tetragonal EuGa2Al2 in I4/mmm, tetragonal
functional: PBEsol
current weighted mean free path at 300 K: 11 nm

orthorhombic GdNiAl4 in Cmcm, orthorhombic
functional: PBEsol
current weighted mean free path at 300 K: 9.4 nm
size of the currents spin polarisation: 0.0 %